Q: What does SCAN give for cubic TiPtCoAl (space group F-43m, no. 216) (remark: not the ground state)?
A: The magnetic moment is 1.99 μB/formula unit.

Q: What does BLYP give for tetragonal CoSb2O6 (space group P4_2/mnm, no. 136) (remark: in its own antiferromagnetic order)?
A: The magnetic moment is 0.00 μB/formula unit.